trigonal Ge3 P4 (space group P31c)
functional: PET-MAD-S 1.6 (machine-learned potential)
cell volume V: 615.8 Å³
number of formula units Z: 4
volume per atom: 21.99 Å³

trigonal C2 Cu2 F6 O2 Si1 (space group P-3)
functional: r²SCAN+U+rVV10
cell volume V: 220.6 Å³
number of atoms in the cell: 13